First-principles data

crystal & space group & theory & result \\
\hline
C20H6F12O12S4 & P-1, no. 2 & r²SCAN+rVV10 & unit-cell volume 608.6 Å³; number of atoms in the cell 54 \\
SbAsO3 & I4_1md, no. 109 & PBE & volume of the conventional unit cell 783.6 Å³; number of atoms in the cell 40 \\
Pb2SnCGe2 & I-4m2, no. 119 & HSE06 & unit cell volume (12 atoms) 312.3 Å³ \\
SnTi2B & R3m, no. 160 & r2SCAN & unit cell volume (hexagonal axes, Z = 6) 365.3 Å³ \\
defect chalcopyrite zinc indium telluride & - & r²SCAN0 & volume of the unit cell 475.3 Å³; number of atoms in the cell 14 \\
CdZn2Mg3Te6 & P31m, no. 157 & PET-OMat-S (machine-learned potential) & cell volume V (Z = 1) 397.4 Å³ \\
Ga2PSb & Pmc21 & r2SCAN & cell volume V 193.8 Å³; number of formula units Z 2 \\
PtLi2Si3 & P6_3/mmc, no. 194 & r2SCAN & cell volume V (Z = 2) 172.3 Å³ \\